| crystal | space group | system | theory | Néel temperature from energy mapping [K] |
|---|---|---|---|---|
| FeF<sub>4</sub> (iron tetrafluoride) | P2<sub>1</sub>/c | transition: Néel | r²SCAN+U fit to orders, Monte Carlo | 32 |
| CoRbO<sub>2</sub> | Pna2<sub>1</sub> | transition: Néel | r²SCAN+U fit to orders, Monte Carlo | 664 |
| Fe<sub>3</sub>Rb<sub>4</sub>Cl<sub>12</sub> | R-3m | - | r²SCAN+U+rVV10 fit to orders, Monte Carlo | 132 |
| MnCsCl<sub>4</sub> | P4/mbm | - | r²SCAN+U+rVV10 fit to orders, Monte Carlo | 242 |
| CsCo<sub>2</sub>O<sub>4</sub>B | P-62c | transition: Néel | r²SCAN fit to orders, Monte Carlo | 25 |
| Fe<sub>2</sub>OF<sub>4</sub> | P2/m | transition: Néel | PBE+U fit to orders, Monte Carlo | 506 |